Calculated properties

Compound	Space group	Theory	Result
RbSn2IF4	Amm2	DFT-HSE06	cell volume (16 atoms) 403.2 Å³
HfZr2TaN4	P3m1	DFT-HSE06	cell volume (Z = 1) 91.23 Å³
ZnTiN2 (zinc titanium nitride)	I-42d	PET-OMAD-S (machine-learned potential)	cell volume V 188.9 Å³; number of atoms in the cell 16
ClCs6ISe2	P-6m2	DFT-r2SCAN	unit cell volume 558.2 Å³; number of formula units Z 1
ZrRh2Li	P4/mmm	MACE-MPA-0 (machine-learned potential)	volume of the conventional unit cell (Z = 1) 61.49 Å³
InAuSb2 (indium gold antimonide)	P3m1	DFT-PBEsol	cell volume (4 atoms) 123.6 Å³; volume per atom 30.91 Å³
CdHgZnSe3 (cadmium mercury zinc selenide)	Cm	r2SCAN+D3(BJ)	unit cell volume 636.1 Å³; number of formula units Z 4
AlZrMoS5	R3m	DFT-r2SCAN	volume of the unit cell (hexagonal axes) 3830 Å³; number of atoms in the cell 192; volume per atom 19.95 Å³